When Y2CdGe2 in P4/mbm, tetragonal is calculated with r2SCAN, the average linear TEC at T = 1000 K is 14.1 ppm/°C.
We ran r2SCAN+rVV10 on 2H-MoS2 and found that its average linear TEC at T = 1000 K is 7.6 ppm/°C and its average linear TEC at T = 1300 K is 7.6 ppm/°C.
We ran r2SCAN on YNiIn2 in Cmcm and found that its average linear TEC at T = 100 K is 10.4 ppm/°C, its average linear TEC at T = 200 K is 12.9 ppm/°C, its average linear TEC at T = 300 K is 13.5 ppm/°C, its average linear TEC at T = 400 K is 13.7 ppm/°C, its average linear TEC at T = 500 K is 13.8 ppm/°C and its average linear TEC at T = 700 K is 13.9 ppm/°C.